TiV$_2$NbO$_8$ in Cmmm was studied in RPBE (remark: another spin order may be lower), where its net moment per formula unit equals 3.00 μB. Li3Pd4Be16Al in P-43m was studied in r²SCAN, where its net moment equals 0.00 μB/formula unit. Within GGA-PBEsol, LuRu3B2 in P6/mmm is found to have a magnetic moment per formula unit of 0.00 μB. Within r²SCAN+SOC, Ba$_3$NiN$_2$O in P4/mmm (remark: other calculations of this phase find no net moment) is found to have a net moment per formula unit of 2.00 μB. cadmium silicon arsenide in P$\bar{4}$2c was studied in HSE06, where its total magnetic moment equals 0.00 μB/formula unit. Within r²SCAN, La$_8$Si$_5$Bi in I$\bar{4}$ is found to have a net magnetic moment of 0.00 μB per formula unit. ErCoSi in Pnma was studied in r²SCAN (remark: 4f moments left out), where its net magnetic moment equals 0.00 μB/formula unit. Within r²SCAN, V$_6$Ge$_2$C in P$\bar{6}$2m is found to have a net moment of 0.67 μB/formula unit. epsilon-LiV$_2$O$_5$ was studied in LAK (remark: another spin order may be lower), where its total spin moment equals 1.00 μB per formula unit. KCu$_2$TaSe$_4$ in Ama2 was studied in r²SCAN, where its magnetic moment equals 0.00 μB per formula unit. Pb$_5$Bi$_2$S$_8$ in P$\bar{3}$m1 was studied in r²SCAN+rVV10, where its total magnetic moment equals 0.00 μB per formula unit. GeRu2O6 in P-31m was studied in r²SCAN (remark: another spin order may be lower), where its total spin moment equals 2.16 μB/formula unit. CuGeAsTe in R3m was studied in r²SCAN+rVV10, where its total magnetic moment per formula unit equals 0.00 μB. Within GGA-PBEsol, CoNi4Cu3 in P2/m (remark: another spin order may be lower) is found to have a total spin moment of 3.28 μB per formula unit. manganese(II) sulfate in C222$_1$ was studied in r²SCAN+U, where its magnetic moment equals 0.00 μB/formula unit. Within r²SCAN, LiCu$_3$ in I4/mmm is found to have a magnetic moment of 0.00 μB per formula unit. Within r²SCAN+U, Cu$_4$ZnV$_2$O$_8$ in P$\bar{4}$ is found to have a net moment per formula unit of 0.00 μB. Within r²SCAN, ZnFeGaSe$_4$ in I$\bar{4}$ is found to have a magnetic moment of 0.00 μB/formula unit. Within HSE06, Co7Ga in Fm-3m is found to have a magnetic moment per formula unit of 12.18 μB. Within r²SCAN, hafnia in Pbca is found to have a magnetic moment of 0.00 μB/formula unit. Within r²SCAN, ZrNb3C4 in R-3m is found to have a net magnetic moment of 0.00 μB/formula unit. Within r²SCAN, HfTiSi4 in Amm2 is found to have a net moment m per formula unit of 0.00 μ_B. MnRh$_3$Ga$_2$ in P$\bar{3}$m1 was studied in r²SCAN, where its M$_{tot}$ equals 4.67 μB per formula unit. PtSc$_2$ZrO$_6$ in Cm was studied in r²SCAN, where its magnetic moment equals 0.00 μB/formula unit. Within r²SCAN, Fe4Ag in Fmmm is found to have a magnetic moment per formula unit of 11.09 μB. Li$_2$Mg$_2$HgCd$_5$ in P4/mmm was studied in r²SCAN, where its net magnetic moment equals 0.00 μB per formula unit. NpPt$_4$Ag in F$\bar{4}$3m was studied in r²SCAN+rVV10, where its total magnetic moment equals 0.00 μB per formula unit. CeRuH$_3$ in Pm$\bar{3}$m was studied in r²SCAN, where its net moment equals 1.08 μB/formula unit. sodium hexafluorophosphate in P6$_3$/m was studied in r²SCAN, where its total magnetic moment equals 0.00 μB/formula unit. Within r²SCAN, Li$_4$Si$_3$(BF$_4$)$_4$F$_{12}$ in I$\bar{4}$3m is found to have a magnetic moment of 0.00 μB/formula unit. Within r²SCAN+D3(BJ), Ti$_6$Al$_2$C in Fm$\bar{3}$m is found to have a total spin moment of 2.26 μB/formula unit. TlCuS in P4/nmm was studied in HSE06+D3, where its magnetic moment equals 0.00 μB per formula unit.